trigonal Cd6 S3 Se1 Te2 in P3m1; DFT (PBE); conventional cell volume 359.7 Å³; number of atoms in the cell 12; volume per atom 29.97 Å³
tetragonal Au7 In3 Pt2 in P4/mmm; r2SCAN meta-GGA; volume of the unit cell 213.8 Å³; number of atoms in the cell 12; volume per atom 17.82 Å³
cubic Cr3 Mo5 in Im3̄m; r2SCAN meta-GGA; unit-cell volume (16 atoms) 226.0 Å³
monoclinic Bi4 La2 O6 Te3 in C2/m; r²SCAN+D4; volume of the conventional unit cell (Z = 2) 623.7 Å³
orthorhombic Ba1 Fe1 K3 O3 in Cmcm; r2SCAN meta-GGA; unit-cell volume (Z = 4) 705.3 Å³
trigonal As6 Bi1 Cs3 Se12 in P3̄; DFT (PBEsol); conventional cell volume 689.0 Å³; number of formula units Z 1
rhombohedral N1 Ru2 in R3̄m; DFT (PBE); cell volume V (hexagonal axes, 9 atoms) 100.6 Å³; volume per atom 11.18 Å³
tetragonal Hf1 N4 Zr3 in P4/mmm; r2SCAN meta-GGA; volume of the unit cell (8 atoms) 95.54 Å³; volume per atom 11.94 Å³
Ag2Al2SeS3 in C2; HSE06 hybrid DFT; unit cell volume (16 atoms) 354.3 Å³
ZnAl2SnN4 in I-4; PET-OMAD-S+D3(BJ) (machine-learned potential); unit cell volume 185.8 Å³; number of atoms in the cell 16; volume per atom 11.61 Å³
triclinic C₁₃H₁₀Cl₂N₂PtS in P1̄; r²SCAN+rVV10; conventional cell volume 653.7 Å³; number of formula units Z 2
Al2B2N3P in P3m1; PBE+D3(BJ); cell volume V 90.64 Å³; number of formula units Z 1
ZrCr6Ge6 in Amm2; r2SCAN meta-GGA; volume of the unit cell (26 atoms) 392.9 Å³; volume per atom 15.11 Å³
monoclinic Cd2 S1 Te3 Zn2 in Cm; PET-OMAD-S (machine-learned potential); conventional cell volume 455.3 Å³; number of formula units Z 2; volume per atom 28.46 Å³
orthorhombic O3 S1 Zr2 in Pcca; r2SCAN meta-GGA; unit-cell volume 298.3 Å³; number of atoms in the cell 24
hexagonal Co2 Mo1 P3 in P6̄m2; r2SCAN meta-GGA; unit cell volume (Z = 1) 75.72 Å³; volume per atom 12.62 Å³